Computed values

Q: What does PBEsol give for AlB2-type YB2 (+0.75% biaxial strain in the (10-10) plane)?
A: The unit-cell edge length c is 3.850 Å, the crystal density is 5.109 g/cm3, the avg. NN distance r_NN is 2.152 Å, the shortest B–neighbor distance in the first coordination shell is 1.880 Å, the first-shell B bond distance (max.) is 1.903 Å and the perpendicular strain ε_⊥ along the (10-10) normal is -0.261 %.
When unstrained YB2 (AlB2 type, P6/mmm) is measured, c = 3.838 Å and the density is 5.07 g/cm³ (X-ray density).

Task: estimate the r2SCAN result for SnSi3 (space group P-4m2) (-1.6% uniaxial strain along [100]).
Answer: unit-cell edge length c 5.785 Å, crystal density 3.637 g/cm3, avg. NN distance r_NN 2.427 Å, shortest Si–neighbor distance in the first coordination shell 2.380 Å, first-shell Si bond distance (max.) 2.560 Å and mean transverse strain ε_trans 0.330 %